[r²SCAN+rVV10] SrSb5 (space group C2/m, no. 12): energy above hull (E_hull) = 101 meV per atom, atomization energy per atom = 2.96 eV/atom, density of states at the Fermi level = 0.37 per eV per atom, band-structure Sommerfeld coefficient γ_band = 5.22 mJ/(mol K²), crystallographic density Dx = 6.38 g cm⁻³, DFT+SOC formation energy = -0.307 eV/atom
[r2SCAN] La8Co2C (space group C2/m, no. 12): energy above hull (E_hull) = 77 meV per atom, atomization energy per atom = 4.43 eV/atom, density of states at the Fermi level = 0.84 per eV per atom, band-structure Sommerfeld coefficient γ_band = 21.7 mJ/(mol K²), crystallographic density Dx = 6.22 g cm⁻³